Calculated properties

Within HSE06+D3, In3Al3Se2Te4 in Cm (+1% biaxial strain in the (001) plane, other dimensions held) is found to have a mean nearest-neighbour distance of 2.634 angstrom, a minimum first-shell distance around Al of 2.507 angstrom and a longest Al bond length in the first coordination shell of 2.729 angstrom.